Simulation summary

Task: estimate the r2SCAN+rVV10 result for Fm-3m Rh(111) on Fd-3m ZnAl2S4(110).
Answer: smallest cross-interface atomic separation 2.18 Å and dipole-induced potential shift at the interface 0.18 eV

Q: What does r2SCAN+rVV10 give for Fm-3m Au(111) on P-3m1 ThCu2P2(0001)?
A: The smallest cross-interface atomic separation is 2.50 Å and the dipole-induced potential shift at the interface is 0.653 eV.

Task: estimate the r2SCAN+rVV10 result for In(101) (I4/mmm) deposited on ZrTe(101̄1) (P6̄m2), lattice match 3.
Answer: smallest cross-interface atomic separation 2.99 Å and contact potential difference (CPD) 0.715 eV

Q: What does r2SCAN+rVV10 give for Sr₄P₂O(110) (I4/mmm) deposited on Si(111) (Fd3̄m), lattice match 3?
A: The smallest cross-interface atomic separation is 2.27 Å.